crystal; symmetry; theory; remark; total magnetic moment per formula unit [μB]
Cu2TiVMo2O12; P1, triclinic; DFT (r2SCAN); -; 1.00
O3-type sodium thiochromite; -; DFT (PBE); -; 3.0
barium bismuth oxide (Ba5Bi2O2); Pnma, orthorhombic; r2SCANh; -; 0.00
terbium orthoniobate; Cmcm, orthorhombic; DFT (r2SCAN); 4f moments left out; 0.00
barium rhodium arsenide (BaRhAs); P2_13, cubic; DFT (r2SCAN); -; 0.00
platinum manganese selenide (PtMnSe4); P2/m, monoclinic; HSE12s; not the ground state; 3.03
NdAs2O4Cl; P4/mmm, tetragonal; DFT (PBEsol); another spin order may be lower; 2.85
V-Pd-Ga compound V6PdGa; Pm-3, cubic; LAK; other calculations of this phase find no net moment; 2.33
RuAsP; P212121; DFT (r2SCAN); -; 0.00
K2Pu3O6; C2/m; DFT (r2SCAN); -; 14.00
LuGaO3; P63cm; DFT (r2SCAN); -; 0.00
Tl3ScCl6; Fm-3m; DFT (r2SCAN); -; 0.00